AlGaIn₆N₆As₂ (Cm)
functional: hybrid DFT (HSE06)
remark: doubtful: it includes the strain energy of another functional's geometry
energy of mixing from AlIn3N3As and GaIn3N3As in the Pm structure: -0.467 meV/atom